Calculated properties

We ran r2SCAN fit to orders on KCrBr3 in Pnma and found that its magnon bandwidth W from a fit to the energies of magnetic configurations is 89 meV, its Curie-Weiss temperature from energy mapping is 346 K and its spin stiffness D (fit to magnetic orderings) is 185 meV Å².